Computed values

According to r2SCAN, tetragonal LiBSe₂ (space group I4̄2d, No. 122) (at 4.5 gigapascals) has a lowest optical phonon frequency at Γ (imaginary shown as negative) of 95.21 cm-1, an orientationally averaged electronic relative permittivity ε_r,∞ of 5.910, a directionally averaged long-wavelength refractive index of 2.431 and a n_e − n_o of -0.004. According to r2SCAN, orthorhombic Pt₄Mn (space group Cmmm, No. 65) has a total magnetic moment per atom of 0.99 μ_B/atom. At the r2SCAN level, an Y–Y defect pair (YSn–YSn) in alpha-SnO shows a metastable ε(+2/+1) − E_v of 0.20 eV and a metastable ε(+1/0) − E_v of 0.12 eV. At the r2SCAN level, α-AlLiO₂ (space group R3̄m, No. 166) (at a temperature of 600 K) shows an a-axis κ_ph within one 100 nm crystallite of 12 W/m·K, a b-axis κ_ph within one 100 nm crystallite of 12 W/m·K and a lattice thermal conductivity κ_L of an individual 100 nm crystallite along the c axis of 4.4 W/m·K. According to r²SCAN shifted to the HSE06 gap, argyrodite Ag₈GeS₆ has a long-wavelength limit of the optical refractive index n_∞ of 2.73, a high-frequency dielectric constant ε_∞ of 7.45, a n at 589 nm of 3.02, a long-wavelength refractive-index anisotropy of 0.057, a double refraction for 589 nm light of 0.047 and a direct-transition absorption onset at α = 1 × 10⁴ cm⁻¹ of 1.69 eV. According to HSEsol, orthorhombic Zn₃Au₂CuPd₆ (space group Cmmm, No. 65) has a calculated bandgap of 0.00 eV. At the Stillinger-Weber (force field) level, trigonal ordered Cd₀.₅Hg₀.₂₅Zn₀.₂₅Te (space group P3m1, No. 156) ([0001], [112̄0] shear strain component = +2.25%) shows a lowest optical phonon frequency at Γ (imaginary shown as negative) of 31.22 cm-1. According to PBEsol+D3, the (001) surface plane of monoclinic HgRbSbSe₃ (space group P2₁/c, No. 14) (4.2-Å-thick slab) (remark: doubtful: it includes the strain energy of another functional's geometry) has a specific surface energy of 0.43 J/m². According to r2SCAN, monoclinic CdAg₂SiSe₃Te (space group Cm, No. 8) ((100) in-plane biaxial strain of -1.5%) has a lowest optical phonon frequency at Γ (imaginary shown as negative) of 24.68 cm-1. According to r²SCAN+rVV10, Pmc21 ScAlN2(110) on P63/mmc Ru(10-11) (remark: this method missed its lab check) has a static relative permittivity of the film normal to the interface of 10.3. At the r2SCAN level, Sc2NbC2Se (space group P-3m1) (spin-orbit: if heavy) shows a logarithmic average phonon frequency ω_log in r2SCAN, including any spin-orbit correction of 25.1 meV, a λ_L (clean limit) of 59 nm, a r2SCAN superconducting coherence length in the clean limit, including any spin-orbit correction of 469 nm, a relative spread of the superconducting gap over the Fermi surface (r2SCAN, with any SOC correction) of 26 % and a λ⟨ω²⟩ (r2SCAN, with any SOC correction) of 682 meV². According to r2SCAN, TaVPt14 (space group P4/mmm) has a V-site μ_spin magnitude (incl. SOC) of 1.40 μB.